Simulation summary

| formula | space group | case | functional | result | experimental value |
|---|---|---|---|---|---|
| Yb2Pb | P63/mmc | - | PBEsol, quasi-harmonic to first order, at constant pressure, with the electrons' part, if any | Cp at room temperature (PBEsol) 78.6 J/(mol K) | - |
| In2AlP3 | I-4m2 | - | PET-OMAD-S (machine-learned potential) | min. optical phonon freq. at Γ (imag. as negative) 63.63 cm⁻¹; αV/3 (300 K) 3.765 10⁻⁶/K; Grüneisen parameter at room temperature 0.518; Cp at room temperature 132.54 J/(mol K); S(298.15 K) 172.92 J/(mol K) | - |
| tetragonal PdO | P42/mmc | at 15 GPa | PET-OMAD-S (machine-learned potential) | min. optical phonon freq. at Γ (imag. as negative) 165.3 cm⁻¹; αV/3 (300 K) 4.463 10⁻⁶/K; in-plane (⊥ c) coefficient of linear thermal expansion at room temperature 7.411 10⁻⁶/K; linear thermal expansion coefficient parallel to the c axis at room temperature -1.433 10⁻⁶/K; Grüneisen parameter at room temperature 1.024; Cp at room temperature 37.08 J/(mol K) | PdO (P42/mmc) at ambient pressure: heat capacity = 31.4 J/(mol K) (298 K); PdO (tetragonal, P42/mmc) at ambient pressure: linear thermal expansion coefficient = 6.7 10⁻⁶/K (along a, 293 to 1023 K), linear thermal expansion coefficient = 7.7 10⁻⁶/K (along c, 293 to 1023 K) |
| NbV | Pm-3m | - | PET-OMAD-S (machine-learned potential) | αV/3 (300 K) 9.624 10⁻⁶/K; Grüneisen parameter at room temperature 1.691; Cp at room temperature 48.20 J/(mol K); S(298.15 K) 69.36 J/(mol K) | - |
| rock salt RbI | Fm-3m | - | PET-OMAD-S (machine-learned potential) | αV/3 (300 K) 43.58 10⁻⁶/K; Grüneisen parameter at room temperature 1.662; Cp at room temperature 52.80 J/(mol K); S(298.15 K) 120.52 J/(mol K) | linear thermal expansion coefficient = 39.2 10⁻⁶/K (283 K), Grüneisen parameter = 1.51 (NaCl structure, 298 K, thermodynamic), heat capacity = 12.38 cal/(mol K) (298 K), standard entropy = 118 J/(mol K) (cubic, 298 K) |
| Th2CN | I41/amd | - | PBEsol, quasi-harmonic to first order, at constant pressure, with the electrons' part, if any | Cp at room temperature (PBEsol) 92.4 J/(mol K) | - |
| HoZn3 | Pnma | - | PBEsol, quasi-harmonic to first order, at constant pressure, with the electrons' part, if any | Cp at room temperature (PBEsol) 100.0 J/(mol K) | - |
| CaRh2Si2 | I4/mmm | - | PBEsol, harmonic | PBEsol first phonon gap edge ratio (upper/lower, 1 if gapless) 1.47; E_ZPE from PBEsol phonons 44.5 meV atom⁻¹; S_vib (298 K, PBEsol) 126.0 J/(mol K) | - |